Simulation summary

We ran PBEsol on BaPb₄TeS₄ (Imm2) and found that its cell volume is 568.4 Å³ and its number of atoms in the cell is 20. We ran r2SCAN on MgGeF₄ (Amm2) and found that its conventional cell volume is 142.8 Å³, its number of atoms in the cell is 12 and its volume per atom is 11.90 Å³. We ran PBEsol on SiO2 (C2/c) and found that its volume of the conventional unit cell (Z = 8) is 365.3 Å³. We ran r2SCAN on gallium silicide (GaSi₅) (R3̄m) and found that its unit cell volume (hexagonal axes, Z = 24) is 2896 Å³. We ran r2SCAN+rVV10 on Mg2SeS3 (P21) and found that its unit cell volume is 235.8 Å³ and its number of atoms in the cell is 12. We ran vdW-DF-cx on indium copper antimonide (InCu₂Sb) (P6̄m2) and found that its cell volume (4 atoms) is 76.00 Å³. When alpha-Sn (Fd-3m) is calculated with LDA, the conventional cell volume (8 atoms) is 274.4 Å³. When intermetallic AuCu₂NiSn₂ (C2/m) is calculated with r2SCAN, the volume of the unit cell is 390.9 Å³ and the number of atoms in the cell is 24. We ran r2SCAN on δ-Al3Ni2 (P-3m1) and found that its volume of the conventional unit cell (5 atoms) is 67.65 Å³. When diamond-cubic germanium (Fd3̄m) is calculated with rev-vdW-DF2, the unit cell volume (8 atoms) is 191.5 Å³. We ran LDA on SrLi2Pt (Cmcm) and found that its unit-cell volume is 338.8 Å³ and its number of atoms in the cell is 16. We ran PBE on Al2InGaSe6 (R3) and found that its cell volume (hexagonal axes) is 679.8 Å³, its number of formula units Z is 3 and its volume per atom is 22.66 Å³. When calcium iron silicide (CaFe₂Si₂) (I4/mmm) is calculated with PET-OMat-S (machine-learned potential), the unit cell volume is 153.9 Å³ and the number of atoms in the cell is 10. We ran HSE06 on La3BiO7 (Cmcm) and found that its conventional cell volume (Z = 4) is 696.5 Å³. We ran vdW-DF2 on Sn₄SO₇ (R3) and found that its volume of the conventional unit cell (hexagonal axes, 36 atoms) is 503.9 Å³. We ran PBEsol on L12 TiNi₃ (Pm3̄m) and found that its volume of the conventional unit cell is 45.07 Å³, its number of atoms in the cell is 4 and its volume per atom is 11.27 Å³.